Computed values

B1 Ba3 O3 P1 [#194], C replacing P by r2SCAN with HSE06 band edges => ZPL position for hole capture by a center of charge -1 1.40 eV, relaxation energy for hole capture in charge state -1 0.69 eV, average phonon energy for hole capture in charge state -1 24 meV, lower bound on the Huang–Rhys factor S for hole capture in charge state -1 28.3, classical barrier for nonradiative hole capture in charge state -1 0.19 eV, emission peak energy for radiative hole capture in charge state -1 0.72 eV
Mn6 Si6 Ti1 [#191] by DFT (r2SCAN) => largest sphere-integrated spin magnetic moment 2.19 μB
EuSbO4 [P21/c] by DFT (r2SCAN) => hole effective mass along the b axis 4.5 m_e, hole eff. mass (2° from c) 4.6 m_e, hole effective mass at 2° from the normal to the bc plane 47 m_e
Ag7 S6 Ta1 [#7] by DFT (r2SCAN) => computed minimum direct band gap with spin-orbit coupling 1.10 eV
Hg3STe2 [P1] by DFT-PBEsol => E<sub>form</sub> -0.11 eV per atom
Ga1 Mo1 O6 Zr1 [#102] by r2SCAN+U => Pugh's ratio B/G 2.23, longitudinal acoustic velocity 7.88 km/s, transverse sound velocity 4.17 km/s, average sound velocity 4.66 km/s, Debye temperature θ<sub>D</sub> 618 K, lower limit of lattice thermal conductivity 1.8 W m⁻¹ K⁻¹
cubic Laves phase GdAl<sub>2</sub>(100) slab by DFT (r2SCAN) => vacuum work function 3.24 eV
As2 S1 Se2 [#12], n-type conduction by r2SCAN + spin-orbit coupling (remark: The undoped crystal's own electrons and holes change the coefficient by 10 μV/K or more up to 10¹⁸ per cm³ at 900 K, and the second set's often at heavier doping and lower temperature too. Those values hang on the gap, and on giving electrons and holes the same relaxation time. r2SCAN usually makes a gap too narrow. HSE06 gives these bands a gap of 1.18 eV) => (PF/τ)_max (300 K, abs(S) ≥ 100 μV/K) 6.5 ×10¹⁰ W/(m K² s)
C<sub>13</sub>H<sub>13</sub>NO<sub>3</sub> [#4] by r2SCAN+rVV10 => E<sub>form</sub> -0.18 eV per atom
Ir3 Mg1 O8(100) slab [#65] by DFT (r2SCAN) => E<sub>surf</sub> 1.19 J/m²
Ra2LaSbO6 [R-3], +0.75% uniaxial strain along [11-20] by DFT-PBEsol => total (electronic + ionic) dielectric constant 26.0
Mo1 Ru2 Zr3 [#123] by RPA@r2SCAN => E<sub>form</sub> -0.44 eV per atom
Ga0.75B0.25N [P63mc], random alloy by hybrid DFT (HSE06) => computed E<sub>g</sub>^SOC 3.63 eV
Zr6GaBi2 [P-62m] by DFT (r2SCAN) => resistivity ρ<sub>a</sub> at T = 300 K 120 μΩ-cm, resistivity ρ<sub>c</sub> at T = 300 K 28 μΩ-cm
Ba1 Mn1 P2 S8 [#147] by DFT (r2SCAN) => mean vibrational frequency 241 cm^-1, Θ<sub>D</sub> from the first moment of the phonon DOS 462 K, largest gap in the phonon spectrum 75 cm^-1, zero-point energy 44.8 meV/atom, specific heat capacity at constant volume c<sub>V</sub> (T = 298 K) 0.510 J g⁻¹ K⁻¹
Ca1 Pd2 Sb1 [#62] by DFT (r2SCAN) => unscreened plasma energy of the conduction electrons 2.48 eV, smallest principal Drude plasma energy ħω_p 1.96 eV, lowest bulk plasmon energy 11.86 eV, percentage of solar radiation absorbed by an opaque slab 52 %, light transmittance τ<sub>v</sub> of a 10 nm layer 25 %, width of the photon-energy range with hyperbolic dispersion 0.00 eV